Q: What does r2SCAN give for CaCd(SeCN)$_4$ [C2]?
A: The clamped-ion dielectric permittivity ε(∞) is 3.59, the lowest zone-center optical phonon frequency is 25 cm-1 and the maximum phonon frequency ω$_{max}$ at Γ (with NAC) is 2188 cm-1.

Q: What does PBEsol give for TlScOF2 [P4/mmm]?
A: The clamped-ion dielectric permittivity ε(∞) is 4.57, the lowest zone-center optical phonon frequency is -17 cm-1, the maximum phonon frequency ω$_{max}$ at Γ (with NAC) is 667 cm-1, the maximum principal value of the scandium Born effective charge tensor is 6.11 e and the largest principal refractive index is 2.23.

Task: estimate the r2SCAN result for VO$_2$(OH) [C2].
Answer: clamped-ion dielectric permittivity ε(∞) 5.49

Task: estimate the r2SCAN result for ScCuAsI [P$\bar{3}$m1].
Answer: clamped-ion dielectric permittivity ε(∞) 9.84, lowest zone-center optical phonon frequency 24 cm-1, maximum phonon frequency ω$_{max}$ at Γ (with NAC) 277 cm-1 and mean polar phonon frequency 152 cm-1

Task: estimate the r2SCAN result for BeB$_2$Se$_4$ [Pc].
Answer: clamped-ion dielectric permittivity ε(∞) 6.91, lowest zone-center optical phonon frequency 101 cm-1, maximum phonon frequency ω$_{max}$ at Γ (with NAC) 658 cm-1 and Pekar factor 1/ε$_∞$ − 1/ε_0 0.0212

Task: estimate the r2SCAN result for BaEr2Si3O10 [P21/m].
Answer: clamped-ion dielectric permittivity ε(∞) 3.05, lowest zone-center optical phonon frequency 59 cm-1, maximum phonon frequency ω$_{max}$ at Γ (with NAC) 1089 cm-1 and mean polar phonon frequency 128 cm-1

Task: estimate the r2SCAN result for Cs2Y2W3O13 [C2/c].
Answer: clamped-ion dielectric permittivity ε(∞) 2.93, lowest zone-center optical phonon frequency 8 cm-1 and maximum phonon frequency ω$_{max}$ at Γ (with NAC) 975 cm-1

Task: estimate the r2SCAN result for Li$_3$ICl$_6$ [P$\bar{1}$].
Answer: clamped-ion dielectric permittivity ε(∞) 3.20